First-principles data

r2SCAN run on InIrF₆ (#225) finished: unit-cell volume = 536.6 Å³, number of atoms in the cell = 32, volume per atom = 16.77 Å³
r2SCAN run on Cd₄ZnS₅ (#44) finished: unit-cell volume = 483.1 Å³, number of formula units Z = 2, volume per atom = 24.15 Å³
optB86b-vdW run on K₂Mg(CO₃)₂ (#166) finished: unit-cell volume (hexagonal axes, 33 atoms) = 396.0 Å³, volume per atom = 12.00 Å³
r2SCAN run on GaSbO₄ (#30) finished: unit-cell volume (12 atoms) = 127.4 Å³
PBEsol run on CaZnAsI (#25) finished: unit-cell volume = 135.6 Å³, number of atoms in the cell = 4
r2SCAN run on Li₂Mn₂Hg₁₃O₃ (#12) finished: unit-cell volume (Z = 2) = 815.6 Å³, volume per atom = 20.39 Å³
BEEF-vdW run on Cu2O (Cmcm) finished: unit-cell volume = 173.6 Å³, number of formula units Z = 4
RPBE run on Ti₂SnC MAX phase finished: unit-cell volume (8 atoms) = 123.2 Å³